Simulation summary

With r2SCAN+rVV10, we obtain for CrV$_{2}$Se$_{6}$ in C2/m, monoclinic a principal EFG component V$_{zz}$ at the Cr site of 3.22 ×10²¹ V/m², a η$_{Q}$(Cr) of 0.96, a Cr quadrupolar coupling magnitude of 11.7 MHz, a highest Cr NQR frequency of 6.68 MHz, a principal EFG component V$_{zz}$ at the V site of -3.69 ×10²¹ V/m² and a η$_{Q}$(V) of 0.68.
Calculations on Rb$_{3}$BiCd$_{2}$O$_{6}$ in C2/m, monoclinic with r2SCAN meta-GGA yield a principal EFG component V$_{zz}$ at the Bi site of 7.17 ×10²¹ V/m², a η$_{Q}$(Bi) of 0.03, a Bi quadrupolar coupling magnitude of 73.2 MHz, a highest Bi NQR frequency of 12.2 MHz, a principal EFG component V$_{zz}$ at the Cd site of 7.75 ×10²¹ V/m² and a η$_{Q}$(Cd) of 0.21.
With r2SCAN meta-GGA, we obtain for YAu$_{3}$Al$_{2}$ in Cmmm, orthorhombic a principal EFG component V$_{zz}$ at the Y site of 5.73 ×10²¹ V/m², a η$_{Q}$(Y) of 0.74, a principal EFG component V$_{zz}$ at the Al site of 0.53 ×10²¹ V/m², a η$_{Q}$(Al) of 0.92, an Al quadrupolar coupling magnitude of 1.87 MHz and a highest Al NQR frequency of 0.502 MHz.
Calculations on Na$_{3}$AcS$_{3}$ in R$\bar{3}$, rhombohedral with r2SCAN+rVV10 yield a principal EFG component V$_{zz}$ at the S site of -1.30 ×10²¹ V/m², a η$_{Q}$(S) of 0.91, a S quadrupolar coupling magnitude of 2.18 MHz and a highest S NQR frequency of 1.23 MHz.
Calculations on Li$_{2}$CaUF$_{8}$ in I$\bar{4}$, tetragonal with r2SCAN+U yield a principal EFG component V$_{zz}$ at the Ca site of -0.75 ×10²¹ V/m², a η$_{Q}$(Ca) of 0.04, a Ca quadrupolar coupling magnitude of 0.741 MHz and a highest Ca NQR frequency of 0.159 MHz.
With r2SCAN+U, we obtain for Ra2CuPoO6 in I4/mmm a principal EFG component V$_{zz}$ at the Ra site of 0.28 ×10²¹ V/m², a η$_{Q}$(Ra) of 0.22, a principal EFG component V$_{zz}$ at the Cu site of -17.0 ×10²¹ V/m², a η$_{Q}$(Cu) of 0.01, a Cu quadrupolar coupling magnitude of 90.2 MHz and a highest Cu NQR frequency of 45.1 MHz.
Calculations on silver thioarsenate in I$\bar{4}$2m, tetragonal with r2SCAN meta-GGA yield a principal EFG component V$_{zz}$ at the As site of 0.186 ×10²¹ V/m², a η$_{Q}$(As) of 0.00, an As quadrupolar coupling magnitude of 1.40 MHz, a highest As NQR frequency of 0.699 MHz, a principal EFG component V$_{zz}$ at the S site of 20.2 ×10²¹ V/m² and a η$_{Q}$(S) of 0.03.
With r2SCAN meta-GGA, we obtain for samsonite (Ag$_{4}$MnSb$_{2}$S$_{6}$) a principal EFG component V$_{zz}$ at the Mn site of 1.56 ×10²¹ V/m², a η$_{Q}$(Mn) of 0.72, a Mn quadrupolar coupling magnitude of 12.5 MHz, a highest Mn NQR frequency of 3.45 MHz, a principal EFG component V$_{zz}$ at the Sb site of -24.4 ×10²¹ V/m² and a η$_{Q}$(Sb) of 0.18.
With r2SCAN+U+rVV10, we obtain for Cs$_{2}$LiNiBr$_{6}$ in P$\bar{3}$m1, trigonal a principal EFG component V$_{zz}$ at the Cs site of 4.32 ×10²¹ V/m², a η$_{Q}$(Cs) of 0.00, a Cs quadrupolar coupling magnitude of 0.358 MHz, a highest Cs NQR frequency of 0.077 MHz, a principal EFG component V$_{zz}$ at the Li site of 0.02 ×10²¹ V/m² and a principal EFG component V$_{zz}$ at the Ni site of -0.02 ×10²¹ V/m².
Calculations on CaZn$_{11}$Ge in C2/m, monoclinic with r2SCAN meta-GGA yield a principal EFG component V$_{zz}$ at the Ca site of 1.02 ×10²¹ V/m², a η$_{Q}$(Ca) of 0.09, a Ca quadrupolar coupling magnitude of 1.01 MHz, a highest Ca NQR frequency of 0.216 MHz, a principal EFG component V$_{zz}$ at the Ge site of -3.69 ×10²¹ V/m² and a η$_{Q}$(Ge) of 0.44.
Calculations on YTi2Ga2 in I4/mmm with r2SCAN meta-GGA yield a principal EFG component V$_{zz}$ at the Ga site of -1.76 ×10²¹ V/m², a η$_{Q}$(Ga) of 0.00, a Ga quadrupolar coupling magnitude of 7.27 MHz and a highest Ga NQR frequency of 3.64 MHz.
Calculations on LaGdOs$_{2}$P$_{2}$O$_{2}$ in P4mm, tetragonal with r2SCAN meta-GGA yield a principal EFG component V$_{zz}$ at the Gd site of 11.4 ×10²¹ V/m² and a η$_{Q}$(Gd) of 0.00.